DFT results

## Cu4Lu2La (space group Immm)
r²SCAN results
volume of the conventional unit cell: 282.4 Å³
number of formula units Z: 2

## PbHfSr2O6 (space group R3)
GGA-PBEsol results
cell volume (hexagonal axes): 423.0 Å³
number of formula units Z: 3
volume per atom: 14.10 Å³

## TiNb4Sb4 (space group I4/m)
DFT-LDA results
conventional cell volume (18 atoms): 363.1 Å³

## Pb3Se2S (space group P6_3/mmc)
r2SCAN+rVV10 results
conventional cell volume: 338.3 Å³
number of formula units Z: 2

## Ca6Ge2O (space group P21/c)
r²SCAN results
volume of the conventional unit cell (18 atoms): 451.3 Å³

## CaZr8Mo4Sn3B20 (space group P-31m)
r²SCAN results
cell volume V: 905.8 Å³
number of atoms in the cell: 72

## AlGaCu2Te4 (space group I-4)
GGA-PBE results
volume of the unit cell (16 atoms): 452.5 Å³

## CoNaO2 (space group Pna2_1)
HSE results
volume of the unit cell (16 atoms): 213.9 Å³

## LaBiO3 (space group R3c)
r²SCAN results
unit cell volume (hexagonal axes): 510.8 Å³
number of formula units Z: 6
volume per atom: 17.03 Å³

## GaBP2O8 (space group I-4)
r²SCAN results
cell volume V (48 atoms): 598.1 Å³
volume per atom: 12.46 Å³

## Hf2CaSrO6 (space group P4_2mc)
r2SCAN+rVV10 results
volume of the conventional unit cell: 524.0 Å³
number of formula units Z: 4

## BaMg2PNO8 (space group P3)
r²SCAN results
unit-cell volume (Z = 1): 185.9 Å³

## Ni2PtCoSi4 (space group Pm)
GGA-PBEsol results
cell volume V: 99.81 Å³
number of formula units Z: 1

## La3Bi5O12 (space group P21)
r2SCAN+U results
unit cell volume: 1473 Å³
number of formula units Z: 4
volume per atom: 18.41 Å³

## Al3InAs2Sb2 (space group Cm)
N12 results
unit cell volume: 426.8 Å³
number of formula units Z: 2

## GaAlCu2S4 (space group I-4)
r2SCAN+D4 results
volume of the conventional unit cell: 292.0 Å³
number of formula units Z: 2
volume per atom: 18.25 Å³

## HgRbSbSe3 (space group P2_1/c)
HSE results
unit-cell volume (24 atoms): 797.6 Å³
volume per atom: 33.23 Å³

## In3ZnBa (space group I4mm)
HSE results
cell volume V (Z = 2): 276.9 Å³

## AsTe2 (space group C2/m)
GGA-PBEsol results
cell volume (Z = 4): 326.6 Å³

## FeVF6 (space group R-3)
HSE results
cell volume (hexagonal axes, 24 atoms): 322.5 Å³

## Rb3Ac2PuS6 (space group C2/m)
r2SCAN+rVV10 results
unit cell volume: 747.4 Å³
number of formula units Z: 2

## Cd2ZnTe3 (space group Cc)
r2SCAN+rVV10 results
unit-cell volume (24 atoms): 774.5 Å³

## MgZnHg4S2Se4 (space group Cm)
r²SCAN results
unit cell volume: 636.0 Å³
number of formula units Z: 2
volume per atom: 26.50 Å³

## AlMgLiAs2 (space group P-4m2)
r2SCAN+rVV10 results
volume of the unit cell: 103.0 Å³
number of formula units Z: 1

## Pt2PdSrSi2 (space group P-3m1)
r²SCAN results
unit cell volume: 111.2 Å³
number of atoms in the cell: 6

## SnGe (space group F-43m)
PET-OMat-S (machine-learned potential) results
cell volume: 239.9 Å³
number of formula units Z: 4
volume per atom: 29.99 Å³

## Ta2SnO6 (space group C2/m)
SevenNet-l3i5 (machine-learned potential) results
cell volume: 266.9 Å³
number of atoms in the cell: 18

## Zn2SnO3 (space group C2)
GGA-PBEsol results
cell volume (24 atoms): 331.1 Å³

## GaMo4S8 (space group F-43m)
PBE0 results
unit cell volume (Z = 4): 923.5 Å³
volume per atom: 17.76 Å³

## AlFe (space group Pm-3m)
DFT-LDA results
volume of the conventional unit cell: 22.46 Å³
number of formula units Z: 1

## Sn7Pd2La3 (space group Cmmm)
r²SCAN results
unit cell volume: 626.6 Å³
number of formula units Z: 2

## Sc2Ni2In (space group P4/mbm)
GGA-PBE results
unit cell volume: 172.8 Å³
number of formula units Z: 2
volume per atom: 17.28 Å³